First-principles data

Hg4CdTeSe4 (space group I-4m2) by r²SCAN+rVV10 => percent change in lattice parameter a per 1% change in volume 0.32, percent expansion of the c axis for 1% volume expansion 0.37
C$_{10}$H$_{10}$Br$_{8}$N$_{2}$Sn (space group P$\bar{1}$) by DFT-HSE06 => calculated energy gap 3.21 eV
Mg$_{2}$Al$_{2}$Se$_{3}$S$_{2}$ (space group P$\bar{3}$m1), at 600 K by r²SCAN+rVV10 => frequency at 50% cumulative lattice thermal conductivity 73 cm^-1, frequency at 90% cumulative lattice thermal conductivity 127 cm^-1
Y2WO6 (space group P212121) by DFT-r2SCAN => m*$_{DOS}$ (electrons) 11 mₑ, effective density of states at the conduction band edge at 300 K 9.1e+20 cm⁻³, energy separation to the next conduction band 0.00 eV, valence-band hole effective mass 15 mₑ, m$_{dh}$* 19 mₑ, effective valence band density of states (300 K) 2.1e+21 cm⁻³
Ge/Si$_{0.15625}$Ge$_{0.78125}$Sn$_{0.0625}$, (001) orientation, at the in-plane lattice constant of Ge by HSE06 + SOC => CBO (Si$_{0.15625}$Ge$_{0.78125}$Sn$_{0.0625}$ relative to Ge) 0.035 eV, VBO (Ge relative to Si$_{0.15625}$Ge$_{0.78125}$Sn$_{0.0625}$) 0.025 eV, calculated energy gap of Ge 0.716 eV, calculated energy gap of Si$_{0.15625}$Ge$_{0.78125}$Sn$_{0.0625}$ 0.776 eV
Ni3S2 (space group R32) by RPBE => v$_{L}$ 5.62 km/s, transverse sound speed c$_{T}$ 2.99 km/s, characteristic Debye temperature Θ 413 K
La$_{8}$Sn$_{2}$Ge (space group C2/m) by DFT-r2SCAN => La 5d contribution to N(E$_{F}$) in states per eV per La atom 1.09, La 4f contribution to N(E$_{F}$) in states per eV per La atom 0.12, Sn 5s contribution to N(E$_{F}$) in states per eV per Sn atom 0.022, Sn 5p contribution to N(E$_{F}$) in states per eV per Sn atom 0.18, Ge 4s contribution to N(E$_{F}$) in states per eV per Ge atom 0.023, Ge 4p contribution to N(E$_{F}$) in states per eV per Ge atom 0.21
WPd (space group P4/nmm) by PBEsol+DMFT => largest screened d-shell local moment in the paramagnetic phase 0.035 μB, highest instantaneous on-site magnetic moment of the d electrons 0.799 μB, quasiparticle mass enhancement factor m*/m$_{b}$ 1.018
Zn$_{2}$VO(PO$_{4}$)$_{2}$ (space group I4cm) by r²SCAN+U => calculated electronic band gap E$_{g}$ in the nonpolar reference state 1.68 eV
SrLa$_{2}$HfO$_{6}$ (space group R3), free holes by HSE06 + SOC => thermoelectric power (TEP) at 600 K with doping of 1e+18 per cubic centimetre 810 μV/K, thermoelectric power (TEP) at 600 K with doping of 1e+19 per cubic centimetre 612 μV/K, thermoelectric power (TEP) at 600 K with doping of 1e+20 per cubic centimetre 414 μV/K, thermoelectric power (TEP) at 600 K with doping of 1e+21 per cubic centimetre 218 μV/K
PdBiSb (space group Pmn21) by r²SCAN+rVV10 => Im ε$_{inter}$ at ħω = 0.5 eV 43, Im ε$_{inter}$ at ħω = 0.75 eV 41, Im ε$_{inter}$ at ħω = 1 eV 34, Im ε$_{inter}$ at ħω = 1.25 eV 32, Im ε$_{inter}$ at ħω = 1.5 eV 34, Im ε$_{inter}$ at ħω = 2 eV 31
Sc$_{4}$AsP$_{2}$Bi (space group P2/m) by DFT-r2SCAN => average distance between P and its 6 nearest neighbours 2.688 Å
BeZnSi$_{2}$P$_{4}$ (space group I$\bar{4}$) by DFT-r2SCAN => E$_{f}$ -0.42 eV atom⁻¹
4H-SiC (space group P63mc), Si on C's site next to interstitial C by DFT-r2SCAN => metastable transition level ε(+/0) measured from the VBM 1.50 eV
amorphous Zr1O1.45N0.36 on monolayer MoTe2 by r²SCAN with hybrid band edges (remark: a learned potential made the glass; this method failed its lab check) => CBO (Zr$_{1}$O$_{1.45}$N$_{0.36}$ relative to MoTe$_{2}$) 1.17 eV, VBO (MoTe$_{2}$ relative to Zr$_{1}$O$_{1.45}$N$_{0.36}$) 1.595 eV
In$_{2}$SiF$_{6}$ (space group P$\bar{3}$m1) by DFT-r2SCAN => E$_{f}$ -2.74 eV atom⁻¹